Simulation summary

CaMg₂As₂ (space group P3̄m1) was studied in PET-OMAD-S (machine-learned potential), where its unit cell volume (Z = 1) equals 114.5 Å³ and its volume per atom equals 22.89 Å³.
Within mBEEF, AgCuGa₂O₄ (space group P6̄m2) is found to have a unit-cell volume (8 atoms) of 92.70 Å³ and a volume per atom of 11.59 Å³.
Within SevenNet-l3i5 (machine-learned potential), In6N3PAs2 (space group P31m) is found to have a unit cell volume of 257.4 Å³ and a number of formula units Z of 1.
Within r2SCAN+U, Pb2TiVO6 (space group Pmm2) is found to have a cell volume (Z = 1) of 134.7 Å³.
Within r2SCAN, Li₂Ga (space group Cmcm) is found to have a conventional cell volume of 185.0 Å³ and a number of atoms in the cell of 12.
Within r2SCAN, HfFeNi₄ (space group F4̄3m) is found to have a unit cell volume of 297.4 Å³ and a number of formula units Z of 4.
cubic Laves phase LaRh₂ was studied in LDA, where its volume of the conventional unit cell (Z = 8) equals 424.8 Å³ and its volume per atom equals 17.70 Å³.
TaMn (space group Pm3̄m) was studied in r2SCAN, where its unit cell volume equals 28.23 Å³, its number of atoms in the cell equals 2 and its volume per atom equals 14.11 Å³.
WMo (space group R-3m) was studied in PBE, where its unit cell volume (hexagonal axes) equals 97.83 Å³ and its number of formula units Z equals 3.
Within PBE, hexagonal TiB₂ is found to have a unit cell volume of 25.69 Å³ and a number of atoms in the cell of 3.
Pb₃HgSeTe₃ (space group Amm2) was studied in PBEsol, where its volume of the unit cell (16 atoms) equals 509.0 Å³ and its volume per atom equals 31.81 Å³.
Within PBEsol, AuSe2 (space group Pnnm) (remark: doubtful: it relaxed to a cell whose proportions differ from the given one's by over 8%) is found to have a unit-cell volume (6 atoms) of 143.2 Å³ and a volume per atom of 23.86 Å³.